Simulation summary

Compound  Method  Remark  Result
cubic Dy2O3 (110)/zinc-blende ZnTe (110) heterostructure  r2SCAN+rVV10 with HSE06 band edges  4f levels left out  valence offset (film less substrate) -1.54 eV; conduction offset (film less substrate) 1.92 eV
tetragonal Cu2HgSiTe4 (110)/orthorhombic BiInO3 (010) heterostructure  r2SCAN+rVV10 with HSE06 band edges  -  valence offset (film less substrate) 1.41 eV
P-4m2 CdZnTe2(001) [zincblende (100)] on I-42d CuAlTe2(001), fit 2  r2SCAN+rVV10  not checked against measurements  valence offset (film less substrate) -0.48 eV; conduction offset (film less substrate) -0.93 eV
rock-salt LiI (100)/cubic Mg3NF3 (100) heterostructure  r2SCAN+rVV10 with HSE06 band edges  -  valence offset (film less substrate) 1.16 eV; conduction offset (film less substrate) 0.637 eV
cubic CuCl (110)/cubic GaP (110) heterostructure  r2SCAN+rVV10 with HSE06 band edges  -  valence offset (film less substrate) -0.216 eV; conduction offset (film less substrate) -0.0646 eV
P41212 SiO2(101) on R3m MoS2(0001)  r2SCAN+rVV10 with HSE06 band edges  -  valence offset (film less substrate) -3.75 eV; conduction offset (film less substrate) 2.39 eV
cubic AlAs (110)/tetragonal AlGaAs2 (112) [zincblende (110)] heterostructure, coincidence cell 4  r2SCAN+rVV10 with dielectric-dependent hybrid r2SCAN band edges  this method missed its lab check  valence offset (film less substrate) -0.33 eV; conduction offset (film less substrate) 0.06 eV
orthorhombic SrSnO3 (001)/zinc-blende BeTe (110) heterostructure  r2SCAN+rVV10 with HSE06 band edges  -  valence offset (film less substrate) -2.53 eV; conduction offset (film less substrate) -1.34 eV
orthorhombic Gd3GaO6 (110)/orthorhombic Au2O3 (010) heterostructure  r2SCAN+rVV10 with HSE06 band edges  4f levels left out  valence offset (film less substrate) -0.11 eV; conduction offset (film less substrate) 2.71 eV
Fm-3m PbS(111) on Pmn21 Cu2HgSiS4(010)  r2SCAN+rVV10 with HSE06 band edges  -  valence offset (film less substrate) 1.55 eV; conduction offset (film less substrate) 0.357 eV
monoclinic Ga2Se3 (010)/cubic Ar (100) heterostructure  r2SCAN+rVV10 with HSE06 band edges  -  valence offset (film less substrate) 5.23 eV; conduction offset (film less substrate) -3.13 eV
tetragonal ZnGeP2 (101)/cubic Li2S (110) heterostructure  r2SCAN+rVV10 with HSE06 band edges  -  valence offset (film less substrate) 1.34 eV; conduction offset (film less substrate) -1.12 eV
hexagonal BeO (0001)A/wurtzite-derived Mg2PN3 (100) heterostructure  r2SCAN+rVV10 with HSE06 band edges  -  valence offset (film less substrate) -3.56 eV; conduction offset (film less substrate) 0.883 eV
orthorhombic CaSc2O4 (001)/cubic AgSbF6 (100) heterostructure  r2SCAN+rVV10 with HSE06 band edges  -  valence offset (film less substrate) 2.21 eV; conduction offset (film less substrate) 4.07 eV
cubic Ge (100)/tetragonal AgLaOS (001) heterostructure  r2SCAN+rVV10 with HSE06 band edges  -  valence offset (film less substrate) 1.23 eV; conduction offset (film less substrate) -0.50 eV
cubic MgAl2O4 (110)/cubic Ba2MgWO6 (110) heterostructure  r2SCAN+rVV10 with HSE06 band edges  -  valence offset (film less substrate) 0.214 eV; conduction offset (film less substrate) 3.20 eV